First-principles data

crystal, space group, method, result, experiment
BaSr₂Pd, Cmcm, r²SCAN+rVV10, exfoliation energy 48.2 meV/Å²; exfoliation energy 274 meV/atom; layer states at Fermi level 0.55 per eV per atom; layer work function 2.62 eV; layer net moment 0.54 μB per formula unit, -
iron(III) oxyfluoride, P2₁/c, HSE, sizes of the largest moments within atomic spheres (Fe) 3.86 μB, "FeOF (P42/mnm): ordered moment = 4.8 μB (for Fe, 4.2 K)"